Simulation summary

ZnIrTaO₆ (P4₂nm, tetragonal), temperature: 600 K / DFT-r2SCAN / median phonon mean free path for heat conduction 17 nm / median vg of heat-carrying phonons 2.8 km s⁻¹ / median τ of heat-carrying phonons 5.0 ps
SrNiSi₂O₆ (C2/c, monoclinic), temperature: 600 K / r2SCAN+U / median phonon mean free path for heat conduction 9.6 nm / median vg of heat-carrying phonons 3.3 km s⁻¹ / median τ of heat-carrying phonons 2.8 ps
Ba2Cu(PO4)2 (C2/m), at 600 K / DFT-r2SCAN / median phonon mean free path for heat conduction 7.2 nm / median vg of heat-carrying phonons 2.5 km s⁻¹ / median τ of heat-carrying phonons 2.7 ps
Mg₄NiO₅ (C2/m, monoclinic), temperature: 600 K / r2SCAN+U / median phonon mean free path for heat conduction 23 nm / median vg of heat-carrying phonons 5.1 km s⁻¹ / median τ of heat-carrying phonons 4.4 ps
vanadium dioxide (Pbca, orthorhombic), temperature: 600 K / r2SCAN+U (remark: These force constants put the top of the spectrum at 813 cm⁻¹, where frozen waves give 856, so the fit is doubtful) / median phonon mean free path for heat conduction 14 nm / median vg of heat-carrying phonons 4.2 km s⁻¹ / median τ of heat-carrying phonons 3.2 ps
CeCuS2 (P21/c), at 300 K / DFT-r2SCAN / median phonon mean free path for heat conduction 24 nm / median vg of heat-carrying phonons 2.4 km s⁻¹ / median τ of heat-carrying phonons 7.1 ps
Mg₂MnO₄ (P4₁22, tetragonal), temperature: 300 K / r2SCAN+U / median phonon mean free path for heat conduction 130 nm / median vg of heat-carrying phonons 4.7 km s⁻¹ / median τ of heat-carrying phonons 24 ps
wurtz-stannite AgCd2GaSe4 (Pmn21), at 300 K / r2SCAN+rVV10 / median phonon mean free path for heat conduction 55 nm / median vg of heat-carrying phonons 1.4 km s⁻¹ / median τ of heat-carrying phonons 31 ps
Tl₂CdGeTe₄ (I4̄2m, tetragonal), temperature: 300 K / r2SCAN+rVV10 / median phonon mean free path for heat conduction 2.8 nm / median vg of heat-carrying phonons 1.1 km s⁻¹ / median τ of heat-carrying phonons 2.8 ps
NaBa2AgO4 (P4/mmm), at 600 K / DFT-r2SCAN / median phonon mean free path for heat conduction 6.6 nm / median vg of heat-carrying phonons 2.5 km s⁻¹ / median τ of heat-carrying phonons 2.9 ps
scandium triiodide (R3̄, rhombohedral), temperature: 300 K / r2SCAN+rVV10 / median phonon mean free path for heat conduction 15 nm / median vg of heat-carrying phonons 1.3 km s⁻¹ / median τ of heat-carrying phonons 11 ps
cubic neodymia, temperature: 300 K / DFT-r2SCAN / median phonon mean free path for heat conduction 150 nm / median vg of heat-carrying phonons 2.7 km s⁻¹ / median τ of heat-carrying phonons 47 ps